Y4SnBiN (Cmcm)
functional: r2SCAN+rVV10
plasma energy ħω_p: 2.50 eV
r.m.s. Fermi speed: 3.80 ×10⁵ m/s
resistivity–mean free path product (ρλ): 31.6 ×10⁻¹⁶ Ω m²
minimum plasma energy ħω_p: 2.19 eV
highest plasma frequency ω_p in any direction: 2.64 eV
resistivity scaling figure of merit ρλ for the best axis: 29.1 ×10⁻¹⁶ Ω m²